- TiGeSi (No. 15), interstitial O atom (O_i): LDA binding energy (BE) of one additional O atom 1.76 eV, V(host + one O atom) − V(host) 8.0 Å3, ΔM_tot of the cell on adding one O atom 0.00 μB
- a-Bi-Ba-O (cation ratio Bi:Ba = 64:36): r2SCAN+rVV10 (remark: a learned potential made the glass) mass per unit volume 7.143 g/cm³, Young's modulus 35.537 GPa, mean number of nearest neighbours around a cation 5.034, mean bond length 2.451 Å, energy of formation -1.814 eV atom⁻¹
- Ta2CoAl3 (No. 166), uniaxial strain ε = +1% along [11-20]: HSE lowest Γ-point phonon frequency excluding acoustic modes (imaginary reported as negative) 103.0 cm-1
- C12H24MnN6O8 (No. 2): r2SCAN+rVV10 effective mass of electrons at an angle of 14° to the normal of the (100) plane 4.8 m_0, me* at 3° from b 7.4 m_0
- Pm6NiBr10 (No. 2): r2SCAN+rVV10 (remark: 4f levels left out) formation energy relative to the convex hull 0.0 meV atom⁻¹, crystal density 5.22 g/cm³
- NaTlAgCl3 (No. 11): r2SCAN+rVV10 shifted to the HSE06 gap refractive index extrapolated to infinite wavelength 1.91, optical permittivity ε_opt 3.66, refractive index at 589 nm 1.97, birefringence Δn at long wavelengths 0.039, optical birefringence at 589 nm 0.047, Abbe value 22
- Zr4CoSi (No. 124): r2SCAN + SOC μ_orb of Co (spins ∥ c) 0.044 μB, cobalt orbital moment m_orb for S ∥ a 0.037 μB
- La2GeI2 (No. 164): r2SCAN+rVV10 and r2SCAN position of the strongest infrared absorption band 120 cm-1, band strength A of the most intense IR absorption 1601 km/mol, total infrared intensity 2049 km/mol, largest ωLO among the polar modes 194 cm-1
- Co(C2H8N2)(C2O4) (No. 2): HSE optical permittivity ε_opt 2.65, refractive index 1.63, Δn 0.179, sub-bandgap reflectance 0.057, electronic polarisability 13.5 Å³ per formula unit
- MnNi3Se2S2 (No. 35), cell parameters taken from CoNi3Se2S2: HSE computed bandgap energy 0.00 eV
- La2Rh4GaP3 (No. 115): r²SCAN ρλ along the worst axis 45.6 ×10⁻¹⁶ Ω m²
- orthorhombic germanium disulfide (No. 43), n-type carriers: HSE06 + SOC thermopower S with 1e+18 carriers/cm³ at room temperature -621 μV/K, thermopower S with 1e+19 carriers/cm³ at room temperature -423 μV/K, thermopower S with 1e+20 carriers/cm³ at room temperature -228 μV/K, thermopower S with 1e+21 carriers/cm³ at room temperature -66 μV/K